| Compound | Symmetry | Case | Method | Remark | Binding energy for Cl(O) (q = +1) + v(Al) (q = 0) → (Cl(O)–v(Al)) (q = +1) (positive means attraction) [eV] | Binding energy for Cl(O) (q = +1) + v(Al) (q = -1) → (Cl(O)–v(Al)) (q = 0) (positive means attraction) [eV] | Binding energy for Cl(O) (q = +1) + v(Al) (q = -2) → (Cl(O)–v(Al)) (q = -1) (positive means attraction) [eV] | Binding energy for Cl(O) (q = +1) + v(Al) (q = -3) → (Cl(O)–v(Al)) (q = -2) (positive means attraction) [eV] |
|---|---|---|---|---|---|---|---|---|
| α-Al2O3 | R-3c | Cl on O's site next to a vacancy of Al | PBE0 | Cl_O–v_Al can rearrange into a lower defect; v_Al can rearrange into a lower defect | 2.96 | 3.16 | 3.11 | 2.93 |